* SnO, doped with 10^19.7 cm⁻³ Na, grown at 270 °C with anion share 1: our DFT code (r²SCAN) log10 of the holes per cm³ 19.72
* magnesium-doped AlSb containing 11 mol% AlAs, with a dopant concentration of 10^18.5 cm⁻³, grown at 900 °C and anion share 0.7: HSE (33% exact exchange) defect energies in mass action log10 of the holes per cm³ 18.40, supersaturation -0.428 eV
* SnS, doped with 10^16.3 cm⁻³ Ga, grown at 400 °C with anion share 1: our DFT code (r²SCAN) log10 of the holes per cm³ 19.78, acceptor level 0.0617 eV, log10 of the compensating charge per cm³ 15.45, supersaturation 0.261 eV
* BP grown in a hydrogen ambient (10^−3 bar, 1100 °C, anion share 0.15) with Be at a doping level of 10^16.3 cm⁻³ and given a post-growth anneal at 1100 °C: VASP (PBEsol with hybrid band edges) log10 of the holes per cm³ 16.28, supersaturation -1.10 eV
* GaAs:Cd (N_Cd = 10^20 cm⁻³, T_growth = 400 °C, anion share = 0.65): VASP (PBEsol) log10 of the holes per cm³ 20.00, acceptor level 0.0248 eV, supersaturation 0.368 eV
* WSe2–WS2 alloy (30% WS2) doped with Ta to 10^20.7 cm⁻³, grown at 900 °C, anion share 0.7 and a hydrogen partial pressure of 10^−4 bar, with a post-growth anneal at 550 °C: VASP (PBEsol with hybrid band edges) (remark: hydrogen from H2 or its compound with the anion, whichever gives it the lower chemical potential) log10 of the holes per cm³ 20.70, log10 of the solubility per cm³ 20.57, supersaturation 0.0778 eV
* ZnTe with a CdTe content of 20%, doped with 10^18.2 Li atoms/cm³ and 10^20.7 S atoms/cm³, after growth at 770 °C with anion share 0.96: HSE (33% exact exchange) defect energies in mass action log10 of the holes per cm³ 18.05, log10 of the compensating charge per cm³ 15.52, log10 of the solubility per cm³ 19.95, supersaturation -0.131 eV
* Ga-doped Si with a doping level of 10^20.22 cm⁻³ and a growth temperature of 600 °C: our DFT code (r²SCAN) log10 of the holes per cm³ 20.22, acceptor level 0.0398 eV, log10 of the compensating charge per cm³ 12.45, supersaturation 0.311 eV
* GaAs, doped with 10^18.3 cm⁻³ Zn, grown at 800 °C with anion share 0.9 and 10^−1.5 bar of hydrogen, annealed at 625 °C: VASP (PBEsol) log10 of the holes per cm³ 18.30, acceptor level 0.0212 eV, supersaturation -1.04 eV
* BAs:Ge (N_Ge = 10^20.05 cm⁻³, T_growth = 900 °C, anion share = 0.5): our DFT code (r²SCAN) log10 of the holes per cm³ 20.04, acceptor level 0.0503 eV, log10 of the solubility per cm³ 18.61, supersaturation 0.682 eV
* InAs:Zn (N_Zn = 10^20 cm⁻³, T_growth = 700 °C, anion share = 1): VASP (PBEsol with hybrid band edges) log10 of the holes per cm³ 19.42, log10 of the solubility per cm³ 19.68, supersaturation 0.0524 eV
* GaAs grown in a hydrogen ambient (10^−1 bar, 600 °C, anion share 0.2) with Zn at a doping level of 10^19.3 cm⁻³ and given a post-growth anneal at 400 °C: our DFT code (r²SCAN) log10 of the holes per cm³ 19.30, supersaturation -0.208 eV
* Cu2O:Mg (N_Mg = 10^17.7 cm⁻³, T_growth = 625 °C, anion share = 1): our DFT code (r²SCAN) log10 of the holes per cm³ 19.20, acceptor level 0.145 eV
* CuAlO2 doped to 10^16 cm⁻³ with nitrogen and prepared at a growth temperature of 800 °C, a copper share of 0 and an anion share of 0.25: our DFT code (r²SCAN) log10 of the holes per cm³ 17.34, log10 of the solubility per cm³ 10.36, supersaturation 1.20 eV
* Al-doped Ge with a doping level of 10^20.02 cm⁻³ and a growth temperature of 700 °C: HSE (25% exact exchange in Si, 33% in Ge) defect energies with mass action log10 of the holes per cm³ 20.02, log10 of the solubility per cm³ 20.46, supersaturation -0.261 eV
* SnSe grown in a hydrogen ambient (10^−2 bar, 380 °C, anion share 1) with Na at a doping level of 10^19.03 cm⁻³ and given a post-growth anneal at 250 °C: HSE (33% exact exchange) defect energies in mass action log10 of the holes per cm³ 19.04, log10 of the compensating charge per cm³ 14.04, log10 of the solubility per cm³ 19.16, supersaturation -0.0342 eV
* ZnTe:As (N_As = 10^17.5 cm⁻³, T_growth = 920 °C, anion share = 0.38): VASP (PBEsol with hybrid band edges) log10 of the holes per cm³ 17.44, log10 of the compensating charge per cm³ 14.36, supersaturation -0.828 eV
* WS2:Nb (N_Nb = 10^20.5 cm⁻³, T_growth = 1100 °C, anion share = 0.77): our DFT code (r²SCAN) log10 of the holes per cm³ 20.50, supersaturation -0.263 eV
* GaSe, doped with 10^18.5 cm⁻³ Zn, grown at 900 °C with anion share 0.7: VASP (PBEsol with hybrid band edges) log10 of the holes per cm³ 15.33, log10 of the compensating charge per cm³ 18.23, log10 of the solubility per cm³ 18.59, supersaturation -0.0355 eV
* CuI:Li (N_Li = 10^15 cm⁻³, T_growth = 290 °C, anion share = 1): HSE (33% exact exchange) defect energies in mass action log10 of the holes per cm³ 20.71, log10 of the compensating charge per cm³ 12.19, log10 of the solubility per cm³ 20.61, supersaturation -0.627 eV
* GaAs co-doped with 10^15.5 cm⁻³ Be and 10^17.5 cm⁻³ O and grown at 600 °C with an anion share of 0.8: VASP (PBEsol) log10 of the holes per cm³ 16.41, log10 of the compensating charge per cm³ 15.13, supersaturation 1.13 eV
* WSe2:Nb (N_Nb = 10^20.7 cm⁻³, T_growth = 1100 °C, anion share = 0.7): VASP (PBEsol) log10 of the holes per cm³ 20.70, log10 of the solubility per cm³ 21.23, supersaturation -0.383 eV
* GaSb–GaAs alloy (5% GaAs) doped with Zn to 10^20.3 cm⁻³, grown at 500 °C, anion share 0.6 and a hydrogen partial pressure of 10^−1 bar, with a post-growth anneal at 400 °C: HSE (33% exact exchange) defect energies in mass action log10 of the holes per cm³ 20.30, log10 of the solubility per cm³ 20.35, supersaturation -0.0295 eV
* sodium-doped SnS containing 10 mol% SnSe, with a dopant concentration of 10^18.5 cm⁻³, grown at 300 °C and anion share 0.85: HSE (33% exact exchange) defect energies in mass action log10 of the holes per cm³ 18.51, log10 of the compensating charge per cm³ 12.23, log10 of the solubility per cm³ 19.04, supersaturation -0.124 eV